Computed values

Crystal & Symmetry & Functional & Result \\
\hline
Na$_2$SiS$_3$ & Cmc2$_1$ & HSE06 hybrid DFT & unit cell volume (Z = 4) 576.8 Å³ \\
SnGe (tin germanide) & P6$_3$/mmc & r2SCAN meta-GGA & conventional cell volume 96.54 Å³; number of formula units Z 2 \\
Li2AgSn & F-43m & r2SCAN meta-GGA & volume of the unit cell 281.5 Å³; number of formula units Z 4 \\
Zr$_2$IrPt$_3$Si$_4$ (zirconium iridium platinum silicide) & P$\bar{4}$m2 & DFT (PBEsol) & unit cell volume 157.9 Å³; number of atoms in the cell 10 \\
B20 chromium monosilicide & - & r2SCAN meta-GGA & unit cell volume (Z = 4) 94.68 Å³ \\
BaMgNi$_5$P$_2$ (barium magnesium nickel phosphide) & P4/mmm & DFT (PBEsol) & unit cell volume 137.0 Å³; number of atoms in the cell 9 \\
MgCoTeO$_6$ & P312 & r2SCAN+U & conventional cell volume (Z = 1) 95.04 Å³ \\
Ag2Zn2Fe(PO4)3 & Cc & r2SCAN+U & unit cell volume 886.4 Å³; number of formula units Z 4 \\
Mo2Pd2GeSi & Pmc21 & HSE06 hybrid DFT & cell volume V 173.6 Å³; number of formula units Z 2 \\
BiSbS3 & Cm & PBE+D3(BJ) & unit-cell volume (Z = 4) 482.5 Å³ \\
LaIrPtSi2 & P4/nmm & r2SCAN meta-GGA & cell volume (10 atoms) 178.6 Å³ \\
L12 TiPd$_3$ & - & r2SCAN meta-GGA & conventional cell volume 59.00 Å³; number of formula units Z 1; volume per atom 14.75 Å³ \\
K$_2$Cu$_3$CdF$_{12}$ (potassium copper cadmium fluoride) & R$\bar{3}$m & r2SCAN meta-GGA & unit-cell volume (hexagonal axes, Z = 3) 780.3 Å³; volume per atom 14.45 Å³ \\
BaC$_2$ (barium dicarbide) & C2/c & DFT (PBEsol) & unit-cell volume 270.5 Å³; number of atoms in the cell 12; volume per atom 22.54 Å³ \\
RuCo$_2$Ga$_4$ intermetallic & I4/mmm & r2SCAN meta-GGA & cell volume V 191.8 Å³; number of atoms in the cell 14; volume per atom 13.70 Å³ \\
MgZr$_6$Rh$_5$ intermetallic & Immm & r2SCAN meta-GGA & unit cell volume 438.7 Å³; number of atoms in the cell 24; volume per atom 18.28 Å³ \\